## AgCd₃Ta₆ [Amm2, No. 38]
GGA-PBEsol results
DOS near EF (about ±0.2 eV): 0.499 states/eV per atom
G_VRH: 65.76 GPa
Young's modulus E in the Hill approximation: 170.6 GPa
νH: 0.297
polycrystalline P-wave velocity: 4.046 km s⁻¹
aggregate shear-wave velocity VS: 2.173 km s⁻¹

## Sr2Ga2S5 [Pbca], (001) surface, ending in Sr over S
r²SCAN results
E_CBM − ESS (lowest unoccupied surface state): 0.18 eV
mean in-plane tensile surface stress: 0.2 N/m

## B₂Co₂Y [I4/mmm, No. 139]
r²SCAN results
real part of the dielectric constant at a wavelength of 633 nm: 1.9
imaginary permittivity ε″ at 633 nm: 16

## Y2GaAs [Cmcm]
r²SCAN results
real part of the dielectric constant at a wavelength of 633 nm: 7.4
imaginary permittivity ε″ at 633 nm: 13

## Ru₂VZn [Fm3̄m, No. 225]
r²SCAN results
real part of the dielectric constant at a wavelength of 633 nm: 22
imaginary permittivity ε″ at 633 nm: 56

## AgCu₂Zr [Fm3̄m, No. 225]
r²SCAN results
shear modulus of elasticity: 40.4 GPa
Young modulus: 110 GPa
Poisson ratio (ν): 0.37
mass density: 8.77 g cm⁻³
hydrostatic bulk modulus: 137 GPa
universal anisotropy: 2.1

## Na2BiInTe4 [P2/m]
r2SCAN shifted to the HSE06 gap+SOC results
b-axis refractive index at 589 nm: 3.55
refractive index at 589 nm nearly parallel to a*: 3.46
index of refraction at 589 nm for light polarized 5° from the c-axis: 3.73

## FeRhSe2 [P-4m2]
r2SCAN+rVV10 results
11 component of the elastic stiffness tensor in Voigt notation: 102 GPa
12 component of the elastic stiffness tensor in Voigt notation: 54.5 GPa
13 component of the elastic stiffness tensor in Voigt notation: 20.6 GPa
33 component of the elastic stiffness tensor in Voigt notation: 40.8 GPa
44 component of the elastic stiffness tensor in Voigt notation: 13.8 GPa
66 component of the elastic stiffness tensor in Voigt notation: 55.4 GPa

## MnRh4Ga3 [Pmmm]
r²SCAN results
bare conduction-electron plasma energy Ep: 3.84 eV
unscreened plasma energy (minimum over polarisation directions): 3.58 eV
lowest plasmon excitation energy: 18.89 eV
solar absorptance at zero transmittance: 48 %
luminous transmittance T_lum for a 10 nm thin film: 26 %
width of the photon-energy range with hyperbolic dispersion: 0.00 eV

## Al₂PdSr [Cmcm, No. 63]
r²SCAN results
ρλ figure of merit along the worst transport axis: 22.4 ×10⁻¹⁶ Ω m²

## Al₈Fe₄U [I4/mmm, No. 139]
r²SCAN results
phonon free energy at 50 K: 45 meV/atom
phonon free energy at 100 K: 43 meV/atom
phonon free energy at 200 K: 32 meV/atom
phonon free energy at 298 K: 11 meV/atom
phonon free energy at 600 K: -93 meV/atom
phonon free energy at 1000 K: -289 meV/atom

## Pnma Sr2Sn(001) on I41/amd TiO2(112)
r2SCAN+rVV10 with HSE06 band edges results
valence band offset (Sr₂Sn relative to TiO₂): 3.47 eV
conduction band offset (Sr₂Sn relative to TiO₂): 0.40 eV

## CoCr₂Rh [I4/mmm, No. 139]
r²SCAN results
interband part of Im ε(ω) at a photon energy of 0.5 eV: 64
interband part of Im ε(ω) at a photon energy of 0.75 eV: 67
interband part of Im ε(ω) at a photon energy of 1 eV: 53
interband part of Im ε(ω) at a photon energy of 1.25 eV: 44
interband part of Im ε(ω) at a photon energy of 1.5 eV: 30
interband part of Im ε(ω) at a photon energy of 2 eV: 28

## C₂H₅Cl₃O [Pca2₁, No. 29]
r2SCAN+rVV10 results
average self-force constant of C: 660 N/m
average self-force constant of H: 232 N/m
average self-force constant of O: 486 N/m
average self-force constant of Cl: 139 N/m

## Ag₂O₈Sr₅ [I4/mmm, No. 139]
r²SCAN results
average ħω_LO: 45 meV

## Pd₆Ti₅Zr [Cmmm, No. 65]
r²SCAN results
Zr 4d partial density of states at the Fermi level per eV per Zr atom: 0.89
Ti 3d partial density of states at the Fermi level per eV per Ti atom: 1.29
Pd 4d partial density of states at the Fermi level per eV per Pd atom: 0.28

## Pd₃Pt₂Sn₂ [C2/m, No. 12]
r²SCAN results
mean Bader basin volume V_Bader of Pd: 16.1 Å³
mean Bader basin volume V_Bader of Pt: 19.7 Å³
mean Bader basin volume V_Bader of Sn: 14.8 Å³

## As₂CuLa₂O₂Zn [P4̄m2, No. 115]
r²SCAN results
450 nm reflectance: 30 %
550 nm reflectance: 26 %
633 nm reflectance: 21 %
650 nm reflectance: 20 %

## B₂Pd₃Pt₃ [Cmcm, No. 63]
r²SCAN results
plasma frequency ωp: 5.11 eV
rms band velocity at the Fermi level: 5.84 ×10⁵ m/s
electrical resistivity times electron MFP: 11.8 ×10⁻¹⁶ Ω m²
lowest plasma frequency ωp: 4.38 eV
highest plasma frequency ωp in any direction: 5.86 eV
ρλ along the most favorable axis: 9.31 ×10⁻¹⁶ Ω m²

## BaRh₃Zn₂ [P6/mmm, No. 191]
r²SCAN results
shear modulus of elasticity: 50.2 GPa
Young modulus: 132 GPa
Poisson ratio (ν): 0.31
mass density: 8.84 g cm⁻³
hydrostatic bulk modulus: 118 GPa
universal anisotropy: 0.08

## amorphous C43B38Si19 at 2.527 g/cm³
r2SCAN+rVV10 results
remark: a learned potential made the glass
dielectric constant (electronic part): 8.82
ε(0): 12.8

## ordered Sr₀.₇₅Ca₀.₂₅F₂ [I4/mmm, No. 139]
r²SCAN results
11 component of the elastic stiffness tensor in Voigt notation: 136 GPa
12 component of the elastic stiffness tensor in Voigt notation: 48.5 GPa
13 component of the elastic stiffness tensor in Voigt notation: 48.2 GPa
33 component of the elastic stiffness tensor in Voigt notation: 136 GPa
44 component of the elastic stiffness tensor in Voigt notation: 32.6 GPa
66 component of the elastic stiffness tensor in Voigt notation: 32.4 GPa

## MgRh₆Sc₅ [Immm, No. 71]
r²SCAN results
NN Sc–Rh separation: 2.71 Å
NN Mg–Rh separation: 2.78 Å

## CoAg6Al [P4/mmm], +1.5% biaxial strain in the (001) plane
PBEsol+DMFT results
largest lasting magnetic moment of any d shell in the paramagnetic regime: 1.735 Bohr magnetons
largest instantaneous d-shell moment m_inst: 1.889 Bohr magnetons

## Pt(111)/HfSiO₄(100) (zircon type) interface
r2SCAN+rVV10 with HSE06 band edges results
Ec − EF at the interface: 3.47 eV

## Rh4CuZn3 [I4/mmm]
r²SCAN results
width of the photon-energy range with hyperbolic dispersion: 0.00 eV
average interband dielectric loss factor ε″ over the 800–2500 nm band: 29

## Ag2Se2O7 [C2/m]
r²SCAN results
splitting of the top two valence bands: 0.18 eV

## CrMgMnS₄ [C2/c, No. 15]
r2SCAN shifted to the HSE06 gap results
zero-frequency electronic refractive index: 3.20
ε∞: 10.2
refractive index at 589 nm: 2.78
Δn (long-wavelength limit): 0.455
birefringence Δn at 589 nm: 0.563
lowest photon energy with direct absorption coefficient α_dir ≥ 1 μm⁻¹: 0.92 eV

## ordered YAu₂Ga₁.₅Al₀.₅ [P4̄m2, No. 115]
r²SCAN results
NN Au–Ga separation: 2.46 Å
NN Au–Al separation: 2.57 Å
NN Y–Ga separation: 3.24 Å

## AgBaBiSe₃ [P2₁/m, No. 11], holes
r2SCAN+SOC results
remark: The undoped crystal's own electrons and holes change the coefficient by 10 μV/K or more up to 10¹⁸ per cm³ at 600 K and up to 10¹⁹ at 900 K, and the second set's often at heavier doping and lower temperature too. Those values, of which some even have their sign reversed, hang on the gap, and on giving electrons and holes the same relaxation time. r2SCAN usually makes a gap too narrow. HSE06 gives these bands a gap of 1.00 eV
300 K Seebeck coefficient when doped to 1e+18 carriers per cubic centimeter: 601 μV/K
300 K Seebeck coefficient when doped to 1e+19 carriers per cubic centimeter: 403 μV/K
300 K Seebeck coefficient when doped to 1e+20 carriers per cubic centimeter: 206 μV/K
300 K Seebeck coefficient when doped to 1e+21 carriers per cubic centimeter: 20 μV/K

## O₄TeTi [Pna2₁, No. 33]
r2SCANh results
volume per atom: 11.9 Å³ per atom

## InₓAl₁₋ₓAs (x = 0.5)/Al₀.₅Ga₀.₅As₀.₅Sb₀.₅ interface, pseudomorphic on InP(001)
HSE06+SOC results
valence band offset (In₀.₅Al₀.₅As relative to Al₀.₅Ga₀.₅As₀.₅Sb₀.₅): -0.456 eV
theoretical band gap of In₀.₅Al₀.₅As: 1.429 eV
theoretical band gap of Al₀.₅Ga₀.₅As₀.₅Sb₀.₅: 1.462 eV